DFT results

crystal  symmetry  method  diffusion Monte Carlo cohesive energy [eV per atom]
Rb2Ba2O3  C2/m  diffusion Monte Carlo on cohesion (with LDA's fixed nodes)  3.89